Task: estimate the LDA+SOC result for Al2AsSb [P3m1].
Answer: unit cell volume 101.1 Å³, number of atoms in the cell 4 and volume per atom 25.27 Å³

Task: estimate the r2SCAN+rVV10 result for Sr3La2YTe6 [C2/m, No. 12].
Answer: cell volume V (Z = 2) 818.9 Å³

Q: What does r²SCAN give for YGaGe2 [P4/mmm, No. 123]?
A: The cell volume (4 atoms) is 78.52 Å³ and the volume per atom is 19.63 Å³.

Q: What does PET-MAD-S 1.6+D3(BJ) (machine-learned potential) give for Ti2Pt2InBi [I-42d]?
A: The cell volume V is 483.2 Å³ and the number of formula units Z is 4.

Q: What does MACE-MPA-0+D3(BJ) (machine-learned potential) give for perovskite YGaO3 [Pnma, No. 62]?
A: The volume of the unit cell is 223.4 Å³ and the number of atoms in the cell is 20.

Task: estimate the r2SCAN+D4 result for Be2CdZnTe4 [I-4, No. 82].
Answer: cell volume V 423.5 Å³, number of formula units Z 2 and volume per atom 26.47 Å³

Task: estimate the rev-vdW-DF2 result for SnGeO2 [Cm, No. 8].
Answer: unit-cell volume 265.0 Å³, number of formula units Z 4 and volume per atom 16.56 Å³

Q: What does rVV10 give for Zr4TaS10 [C2/m, No. 12]?
A: The unit cell volume (30 atoms) is 670.6 Å³.

Q: What does r2SCAN+rVV10 give for Zn2SnO3(CO3) [P1, No. 1]?
A: The volume of the unit cell is 844.0 Å³, the number of atoms in the cell is 80 and the volume per atom is 10.55 Å³.

Q: What does r2SCAN0 give for B1 calcium sulfide?
A: The cell volume is 184.8 Å³ and the number of formula units Z is 4.

Q: What does r2SCAN+rVV10 give for ordered Cd0.75Zn0.25Se [P-43m, No. 215]?
A: The conventional cell volume (8 atoms) is 214.2 Å³.

Task: estimate the PET-MAD-S 1.6 (machine-learned potential) result for rubidium silver bismuth chloride [P4/mmm, No. 123].
Answer: cell volume 320.2 Å³ and number of atoms in the cell 10

Task: estimate the r²SCAN result for GaBF4 [I-42m, No. 121].
Answer: volume of the conventional unit cell 184.3 Å³ and number of atoms in the cell 12

Q: What does r2SCAN+rVV10 give for C22H18CuEr2N2O18 [P-1, No. 2]?
A: The unit cell volume (Z = 1) is 626.2 Å³ and the volume per atom is 9.940 Å³.

Task: estimate the GGA-PBEsol result for As4SeS [Pc].
Answer: volume of the conventional unit cell 252.4 Å³ and number of atoms in the cell 12

Q: What does HSE06+D3(BJ) give for Cu2TeBr6 [R-3, No. 148]?
A: The cell volume (hexagonal axes, 27 atoms) is 725.3 Å³.

Q: What does HSE06+D3(BJ) give for C10H8N2O2S [P-1, No. 2]?
A: The conventional cell volume (Z = 2) is 480.0 Å³ and the volume per atom is 10.43 Å³.

Task: estimate the MACE-MPA-0 (machine-learned potential) result for yttrium orthoaluminate [R32, No. 155].
Answer: cell volume (hexagonal axes, Z = 12) 699.0 Å³

Task: estimate the GGA-PBEsol result for CuO [P42/mmc].
Answer: conventional cell volume 42.58 Å³, number of formula units Z 2 and volume per atom 10.64 Å³

Task: estimate the GGA-PBEsol result for K2SbNbO6 [P4/mmm].
Answer: volume of the unit cell (Z = 1) 126.1 Å³ and volume per atom 12.61 Å³

Q: What does r²SCAN give for Co2RuIr9 [P4/mmm, No. 123]?
A: The conventional cell volume is 164.5 Å³ and the number of formula units Z is 1.

Task: estimate the r²SCAN result for BaZn2Sb2 [P4/nmm, No. 129].
Answer: cell volume 265.7 Å³ and number of formula units Z 2

Q: What does GGA-PBEsol give for YSc2Ni3 [P4/mmm]?
A: The unit cell volume (6 atoms) is 97.67 Å³.

Task: estimate the rigid-ion Morse (force field) result for zinc oxide [R3m, No. 160].
Answer: conventional cell volume (hexagonal axes, 24 atoms) 279.6 Å³ and volume per atom 11.65 Å³